DFT results

Crystal, Symmetry, Method, Volume of the unit cell (Z = 2) [Å³]
BaMoO4, P21/m, PET-OMAD-S (machine-learned potential), 205.3